With r2SCAN + SOC, we obtain for holes in γ-Ca$_{2}$SiO$_{4}$ a thermopower at 300 K for a doping level of 1e+18 cm⁻³ of 716 μV K⁻¹, a thermopower at 300 K for a doping level of 1e+19 cm⁻³ of 518 μV K⁻¹, a thermopower at 300 K for a doping level of 1e+20 cm⁻³ of 320 μV K⁻¹ and a thermopower at 300 K for a doping level of 1e+21 cm⁻³ of 128 μV K⁻¹.
With HSE06 + SOC, we obtain for electrons in Ca$_{5}$Si$_{2}$N$_{6}$ in C2/c a thermopower at 300 K for a doping level of 1e+18 cm⁻³ of -391 μV K⁻¹, a thermopower at 300 K for a doping level of 1e+19 cm⁻³ of -202 μV K⁻¹, a thermopower at 300 K for a doping level of 1e+20 cm⁻³ of -67 μV K⁻¹ and a thermopower at 300 K for a doping level of 1e+21 cm⁻³ of -37 μV K⁻¹.
With HSE06 + SOC, we obtain for holes in MgAg$_{2}$SiSe$_{3}$S in Cm a thermopower at 300 K for a doping level of 1e+18 cm⁻³ of 567 μV K⁻¹, a thermopower at 300 K for a doping level of 1e+19 cm⁻³ of 372 μV K⁻¹, a thermopower at 300 K for a doping level of 1e+20 cm⁻³ of 195 μV K⁻¹ and a thermopower at 300 K for a doping level of 1e+21 cm⁻³ of 65 μV K⁻¹.
With r2SCAN + SOC, we obtain for electrons in CaBa$_{2}$S$_{3}$ in P$\bar{3}$m1 a thermopower at 300 K for a doping level of 1e+18 cm⁻³ of -504 μV K⁻¹, a thermopower at 300 K for a doping level of 1e+19 cm⁻³ of -308 μV K⁻¹, a thermopower at 300 K for a doping level of 1e+20 cm⁻³ of -131 μV K⁻¹ and a thermopower at 300 K for a doping level of 1e+21 cm⁻³ of -33 μV K⁻¹.
Calculations on electrons in MgBa$_{2}$TeO$_{6}$ in Fm$\bar{3}$m with HSE06 + SOC yield a thermopower at 300 K for a doping level of 1e+18 cm⁻³ of -362 μV K⁻¹, a thermopower at 300 K for a doping level of 1e+19 cm⁻³ of -176 μV K⁻¹ and a thermopower at 300 K for a doping level of 1e+20 cm⁻³ of -51 μV K⁻¹.
Calculations on electrons in InYBa$_{2}$O$_{5}$ in Cmc2$_{1}$ with r2SCAN + SOC yield a thermopower at 300 K for a doping level of 1e+18 cm⁻³ of -381 μV K⁻¹, a thermopower at 300 K for a doping level of 1e+19 cm⁻³ of -193 μV K⁻¹ and a thermopower at 300 K for a doping level of 1e+20 cm⁻³ of -60 μV K⁻¹.
Calculations on holes in B2 IrSc with HSE06 + SOC yield a thermopower at 300 K for a doping level of 1e+18 cm⁻³ of 15 μV K⁻¹, a thermopower at 300 K for a doping level of 1e+19 cm⁻³ of 15 μV K⁻¹, a thermopower at 300 K for a doping level of 1e+20 cm⁻³ of 14 μV K⁻¹ and a thermopower at 300 K for a doping level of 1e+21 cm⁻³ of 28 μV K⁻¹.
With HSE06 + SOC, we obtain for electrons in ZnCdSeS in P3m1 a thermopower at 300 K for a doping level of 1e+18 cm⁻³ of -259 μV K⁻¹, a thermopower at 300 K for a doping level of 1e+19 cm⁻³ of -98 μV K⁻¹ and a thermopower at 300 K for a doping level of 1e+20 cm⁻³ of -26 μV K⁻¹.
Calculations on electrons in Ca$_{2}$BaAs$_{2}$ in P$\bar{3}$m1 with r2SCAN + SOC yield a thermopower at 300 K for a doping level of 1e+18 cm⁻³ of -533 μV K⁻¹, a thermopower at 300 K for a doping level of 1e+19 cm⁻³ of -336 μV K⁻¹, a thermopower at 300 K for a doping level of 1e+20 cm⁻³ of -154 μV K⁻¹ and a thermopower at 300 K for a doping level of 1e+21 cm⁻³ of -42 μV K⁻¹.
Calculations on electrons in Cd(H2PO3)2·H2O in P-1 with HSE06 + SOC yield a thermopower at 300 K for a doping level of 1e+18 cm⁻³ of -607 μV K⁻¹, a thermopower at 300 K for a doping level of 1e+19 cm⁻³ of -409 μV K⁻¹, a thermopower at 300 K for a doping level of 1e+20 cm⁻³ of -215 μV K⁻¹ and a thermopower at 300 K for a doping level of 1e+21 cm⁻³ of -50 μV K⁻¹.
Calculations on electrons in LiBF$_{4}$ in P3$_{1}$21 with HSE06 + SOC yield a thermopower at 300 K for a doping level of 1e+18 cm⁻³ of -449 μV K⁻¹, a thermopower at 300 K for a doping level of 1e+19 cm⁻³ of -255 μV K⁻¹, a thermopower at 300 K for a doping level of 1e+20 cm⁻³ of -93 μV K⁻¹ and a thermopower at 300 K for a doping level of 1e+21 cm⁻³ of -21 μV K⁻¹.
Calculations on electrons in SrTa2V2O11 in Cm with r2SCAN + SOC yield a thermopower at 300 K for a doping level of 1e+18 cm⁻³ of -516 μV K⁻¹, a thermopower at 300 K for a doping level of 1e+19 cm⁻³ of -320 μV K⁻¹, a thermopower at 300 K for a doping level of 1e+20 cm⁻³ of -143 μV K⁻¹ and a thermopower at 300 K for a doping level of 1e+21 cm⁻³ of -50 μV K⁻¹.
With r2SCAN + SOC, we obtain for electrons in CaAuP in P63/mmc (remark: The undoped crystal's own electrons and holes change the coefficient by 10 μV/K or more up to 10²⁰ per cm³ at 300 K, up to 10²¹ at 600 K and up to 10²¹ at 900 K, and the second set's often at heavier doping and lower temperature too. Those values hang on the overlap, and on giving electrons and holes the same relaxation time. r2SCAN can close a real gap) a thermopower at 300 K for a doping level of 1e+18 cm⁻³ of -3 μV K⁻¹, a thermopower at 300 K for a doping level of 1e+19 cm⁻³ of -5 μV K⁻¹, a thermopower at 300 K for a doping level of 1e+20 cm⁻³ of -25 μV K⁻¹ and a thermopower at 300 K for a doping level of 1e+21 cm⁻³ of -63 μV K⁻¹.
Calculations on electrons in MgB$_{2}$C$_{2}$ in Pnnm with r2SCAN + SOC yield a thermopower at 300 K for a doping level of 1e+18 cm⁻³ of -566 μV K⁻¹, a thermopower at 300 K for a doping level of 1e+19 cm⁻³ of -369 μV K⁻¹, a thermopower at 300 K for a doping level of 1e+20 cm⁻³ of -185 μV K⁻¹ and a thermopower at 300 K for a doping level of 1e+21 cm⁻³ of -67 μV K⁻¹.
With HSE06 + SOC, we obtain for holes in orthorhombic-I HfO2 in Pbca a thermopower at 300 K for a doping level of 1e+18 cm⁻³ of 711 μV K⁻¹, a thermopower at 300 K for a doping level of 1e+19 cm⁻³ of 513 μV K⁻¹, a thermopower at 300 K for a doping level of 1e+20 cm⁻³ of 316 μV K⁻¹ and a thermopower at 300 K for a doping level of 1e+21 cm⁻³ of 139 μV K⁻¹.
Calculations on electrons in TaAgO$_{3}$ in R$\bar{3}$c with r2SCAN + SOC yield a thermopower at 300 K for a doping level of 1e+18 cm⁻³ of -590 μV K⁻¹, a thermopower at 300 K for a doping level of 1e+19 cm⁻³ of -393 μV K⁻¹, a thermopower at 300 K for a doping level of 1e+20 cm⁻³ of -209 μV K⁻¹ and a thermopower at 300 K for a doping level of 1e+21 cm⁻³ of -70 μV K⁻¹.